We ran r2SCAN on PbRb₃F₆ in No. 14 and found that its total magnetic moment per formula unit is 0.00 μ_B.
We ran r2SCAN+U on Fe₂Cs₉O₈ in No. 15 and found that its total magnetic moment per formula unit is 9.00 μ_B.
When SiTe in R-3m is calculated with r2SCAN+rVV10, the total magnetic moment per formula unit is 0.00 μ_B.
We ran r2SCAN on FeCr₄ in No. 12 (remark: other calculations of this phase find no net moment) and found that its total magnetic moment per formula unit is 2.5 μ_B.
When Al₂MnV₃ in No. 99 is calculated with r2SCAN, the total magnetic moment per formula unit is 0.46 μ_B.
When MgIn3SnP5 in C2221 is calculated with r2SCAN+rVV10, the total magnetic moment per formula unit is 0.00 μ_B.
We ran r2SCAN on MnPTe3 in C2 and found that its total magnetic moment per formula unit is 0.04 μ_B.
We ran r2SCAN on EuCuP in P63/mmc and found that its total magnetic moment per formula unit is 7.01 μ_B.
When CaSrH₄ in No. 11 is calculated with r2SCAN, the total magnetic moment per formula unit is 0.00 μ_B.
We ran r2SCAN+rVV10 on Pb₂P₂Se₆ in No. 148 and found that its total magnetic moment per formula unit is 0.00 μ_B.
We ran r2SCAN on V₃Si₂O₈ in No. 64 and found that its total magnetic moment per formula unit is 0.00 μ_B.
We ran r2SCAN+rVV10 on NaBiHf2O6 in R3 and found that its total magnetic moment per formula unit is 0.00 μ_B.
We ran r2SCAN on Ag₄La₂Ca₃ in No. 164 and found that its total magnetic moment per formula unit is 0.96 μ_B.
When Ba2ZnMoO6 in R-3m is calculated with r2SCAN, the total magnetic moment per formula unit is 0.00 μ_B.
When Hf₄BN₂ in No. 166 is calculated with r2SCAN, the total magnetic moment per formula unit is 0.00 μ_B.
When Ga₇Co₁₆Ti₈C₂ in No. 139 is calculated with r2SCAN (remark: the magnetic order is undecided), the total magnetic moment per formula unit is 11.01 μ_B.
We ran r2SCAN on ReN in Pm-3m and found that its total magnetic moment per formula unit is 0.00 μ_B.
We ran optB86b-vdW on Mg5In3 in Cmmm and found that its total magnetic moment per formula unit is 0.00 μ_B.
We ran r2SCAN+U on VCuO₂ in No. 15 and found that its total magnetic moment per formula unit is 0.00 μ_B.
We ran r2SCAN on Cu₂PdCoN in No. 123 (remark: another spin order may be lower) and found that its total magnetic moment per formula unit is 1.79 μ_B.
When Pb2VO4 in I4/mmm is calculated with LDA (remark: other calculations of this phase find no net moment), the total magnetic moment per formula unit is 0.85 μ_B.
When AlPS4 in P-42m is calculated with optB86b-vdW, the total magnetic moment per formula unit is 0.00 μ_B.
We ran HSE06 on YTlCs₂F₆ in No. 225 and found that its total magnetic moment per formula unit is 0.00 μ_B.
We ran r2SCAN+rVV10 on antifluorite Li2Se in Fm-3m and found that its total magnetic moment per formula unit is 0.00 μ_B.